LDA run on Sr2ZrSnO6 (space group I4/m) finished: unit cell volume = 263.8 Å³, number of formula units Z = 2
PBEsol run on monoclinic CNTi4Zr4 (space group No. 12) finished: cell volume V (20 atoms) = 324.5 Å³
PBEsol run on Hf8CoRhZn2 (space group I4/mmm) finished: volume of the unit cell (Z = 2) = 440.0 Å³, volume per atom = 18.33 Å³
r2SCANh run on rhombohedral AlBi7Ge6O24 (space group No. 146) finished: conventional cell volume (hexagonal axes, Z = 3) = 1732 Å³